| formula | space group | method | edge ratio ν<sub>high</sub>/ν<sub>low</sub> of the lowest-lying vibrational band gap predicted by an ML potential (1 for a gapless spectrum) | zero-point energy from a machine-learned potential [meV/atom] | S<sub>vib</sub> (298 K, MLIP) [J/(mol K)] |
|---|---|---|---|---|---|
| PrAg3Te3 | R-3 | a learned potential, harmonic, on a structure that the potential relaxed and DFT didn't | 1.17 | 17.2 | 338.8 |
| Sc4AlN5 | I4/m | PET-MAD, harmonic, on a structure that the potential relaxed and DFT didn't | 1 | 72.0 | 153 |
| NF<sub>3</sub> | P6<sub>3</sub>mc, no. 186 | a learned potential, harmonic, on a structure that the potential relaxed and DFT didn't | 5.74 | 75.4 | 130.0 |
| Ru<sub>6</sub>Si | Cmcm, no. 63 | PET-MAD, harmonic, on a structure that the potential relaxed and DFT didn't | 1 | 36.9 | 199.5 |